Computed values

compound  symmetry  method  result
Li3CmI6  C2, no. 5  r2SCAN+rVV10  unit cell volume (20 atoms) 668.0 Å³; volume per atom 33.40 Å³
ThBiY2O4  P4/mmm, no. 123  r2SCAN+rVV10  cell volume V 144.1 Å³; number of atoms in the cell 8
Zn2BeCdO4  I-42m, no. 121  GGA-PBEsol  conventional cell volume (16 atoms) 176.8 Å³
CaKSbCl6  P312, no. 149  PET-OMat-S (machine-learned potential)  cell volume (Z = 1) 300.6 Å³
PtCaSi3  I4mm, no. 107  r2SCAN+SOC  unit cell volume (Z = 2) 175.5 Å³
AlCu6La2  P-3m1, no. 164  PET-MAD-S 1.6 (machine-learned potential)  conventional cell volume (9 atoms) 155.1 Å³; volume per atom 17.24 Å³
Ga5CoHf  P4/nmm, no. 129  r²SCAN  volume of the conventional unit cell (Z = 2) 216.6 Å³
Th3N4  R-3m, no. 166  optB86b-vdW  cell volume (hexagonal axes) 352.8 Å³; number of formula units Z 3
InAu3  Pmmn, no. 59  BEEF-vdW  cell volume V (8 atoms) 157.3 Å³
V4InGaC2  P-6m2  r²SCAN  unit-cell volume 100.1 Å³; number of formula units Z 1
PdIn  P213  HSE  unit cell volume 143.2 Å³; number of atoms in the cell 8
orthorhombic perovskite ScLaO3  -  r2SCAN+rVV10  unit cell volume (20 atoms) 264.2 Å³
orthorhombic Ni3Ta  -  HISS  conventional cell volume (8 atoms) 94.32 Å³; volume per atom 11.79 Å³
As2Sb2S3Te3  P2/m, no. 10  r2SCAN+D3(BJ)  cell volume (10 atoms) 259.6 Å³
InCsSe2  C2/c, no. 15  PET-OMat-S+D3(BJ) (machine-learned potential)  unit cell volume 589.9 Å³; number of formula units Z 4; volume per atom 36.87 Å³
AgEuFr2F6  Fm-3m, no. 225  r²SCAN  unit-cell volume (Z = 4) 817.6 Å³
Co2Pt2GeSi3  Pm, no. 6  WC  cell volume 108.9 Å³; number of formula units Z 1
Zr3SiO8  Cmmm, no. 65  MACE-MPA-0 (machine-learned potential)  conventional cell volume (24 atoms) 284.3 Å³; volume per atom 11.85 Å³
HgB4O7  Pmn2_1, no. 31  HSE  cell volume 197.0 Å³; number of formula units Z 2; volume per atom 8.210 Å³
ScSbSeTe2  Cm, no. 8  GGA-PBEsol  unit-cell volume (Z = 4) 567.0 Å³; volume per atom 28.35 Å³
RhPt2Mo4Nb  P-4m2, no. 115  SOGGA11  cell volume V (Z = 1) 125.9 Å³
MnGeTe2  R-3m, no. 166  r²SCAN  unit cell volume (hexagonal axes) 310.8 Å³; number of formula units Z 3; volume per atom 25.90 Å³
GaTlSeTe  R3m, no. 160  LDA  conventional cell volume (hexagonal axes) 347.6 Å³; number of formula units Z 3; volume per atom 28.97 Å³
Ba2SrNBi  P4/mmm  HISS+SOC  unit-cell volume (5 atoms) 160.2 Å³
Li2Cu2ZrS4  C2/m  r²SCAN  conventional cell volume (18 atoms) 307.4 Å³; volume per atom 17.08 Å³
Hf4TaN4  I4/m  r²SCAN  unit cell volume (18 atoms) 225.0 Å³
AsO2  C2/m, no. 12  rev-vdW-DF2  unit cell volume 299.2 Å³; number of atoms in the cell 24
Bi3GaZr2  P-4m2, no. 115  PET-OMat-S (machine-learned potential)  volume of the unit cell (Z = 1) 149.8 Å³; volume per atom 24.96 Å³
Sr3Hg3As2P  P-6  GGA-PBE  unit cell volume 241.9 Å³; number of formula units Z 1; volume per atom 26.87 Å³
tetradymite-type Bi2Se2Te  -  PET-MAD-S 1.6+D3(BJ) (machine-learned potential)  conventional cell volume (hexagonal axes) 460.5 Å³; number of formula units Z 3; volume per atom 30.70 Å³
ScBi2S4Cl  C2/m, no. 12  PET-OMAD-S (machine-learned potential)  volume of the conventional unit cell 355.9 Å³; number of atoms in the cell 16
Cs2CdGeTe4  Pca21  r2SCAN+rVV10  volume of the unit cell 2547 Å³; number of atoms in the cell 64